Computed values

W₂BC₂ in Imm2, #44 was studied in r2SCAN, where its heat of formation equals 0.49 eV per atom.

BeMgCsBr₅ in P1, #1 was studied in r2SCAN, where its heat of formation equals -1.70 eV per atom.

Tl₂Si₂O₇ in C2/m, #12 was studied in r2SCAN+rVV10, where its heat of formation equals -2.04 eV per atom.

Within r2SCAN, Sc5Al2Sb in I4/mcm is found to have a heat of formation of -0.56 eV per atom.

Within r2SCAN, RhZr₂Ge₂ in C2/m, #12 is found to have an average Zr Bader charge of 1.48 e, an average Rh Bader charge of -1.07 e and an average Ge Bader charge of -0.94 e.

Within r2SCAN+rVV10, a (201)-oriented surface of AgSbTe₂ in P4/mmm, #123 is found to have a surface energy of 0.43 J/m^2.

Cs2RbAgBr5 in Cmc21 was studied in r2SCAN+rVV10, where its heat of formation equals -1.45 eV per atom.

Sb substituting for Sn (next to 3 Ni and 3 Pd) in PdAuNiSn2 in P3m1 (1 in 12) was studied in PET-MAD-S 1.6 (machine-learned potential), where its energy of substitution equals 0.34 eV.

Mn₂HPO₃F₂ in Pnma, #62 was studied in r2SCAN+U, where its electron effective mass m_n* (density of states) equals 1.5 m_e, its effective density of states in the conduction band at room temperature equals 4.6e+19 per cm³, its energy offset of the next same-spin conduction band equals 0.24 eV, its m_h* equals 21 m_e, its m*_DOS,h equals 21 m_e and its valence band effective density of states N_v at room temperature equals 2.4e+21 per cm³.

orthorhombic Sr2Si in Pnma (at 600 K) was studied in r2SCAN, where its median mean free path of heat carriers equals 7.4 nm, its median velocity of the phonons responsible for heat conduction equals 1.9 km/s and its median heat-carrier lifetime equals 3.7 ps.

Ir₅Co₄ in I4/mmm, #139 was studied in r2SCAN with spin–orbit coupling, where its Co orbital moment for magnetization along [110] equals 0.061 μ_B.

Within r2SCAN, Ti₇C₃N₄ in R3̄m, #166 is found to have a density of electronic states g(E) within roughly 0.4 eV on either side of the Fermi level of 0.320 states/eV per atom.

Within r2SCAN, antimony-121 Mössbauer spectra of Ni₂Li₃SbO₆ in C2/m, #12 is found to have an isomer shift (IS) at the Sb site relative to InSb of 7.32 mm/s, a quadrupolar coupling constant at the Sb nucleus of 1.07 mm/s, an electric field gradient (EFG) V_zz at antimony nuclei of -2.44 ×10²¹ V/m² and a η of the EFG at Sb of 0.79.

Within PBEsol, ZnCa₃O₄ in Pm, #6 is found to have a compression modulus of 93 GPa.

Within r2SCAN, a (0001)-oriented surface of Cu₃Ni₂Pt in R3̄m, #166 (12.5 Å film) is found to have an avg. NN distance r_NN of 2.530 Å, a vertical distance between the film's topmost and bottommost nuclei of 10.44 Å and a smallest interatomic separation of 2.524 Å.

Within HSE06 with spin–orbit coupling, electrons in the conduction band of MoLi₄O₅ in P1̄, #2 is found to have a Seebeck coefficient (1e+18 cm⁻³ doping, 600 K) of -784 μV/K, a Seebeck coefficient (1e+19 cm⁻³ doping, 600 K) of -585 μV/K, a Seebeck coefficient (1e+20 cm⁻³ doping, 600 K) of -387 μV/K and a Seebeck coefficient (1e+21 cm⁻³ doping, 600 K) of -189 μV/K.